[r²SCAN] SrMg2Sn2O7 (space group I4/mmm): ΔHf = -2.43 eV atom⁻¹
[r²SCAN] AlZr6P2 (space group P-62m): mean atoms-in-molecules (AIM) charge on Zr = 0.92 e, mean atoms-in-molecules (AIM) charge on Al = -1.56 e, mean atoms-in-molecules (AIM) charge on P = -1.98 e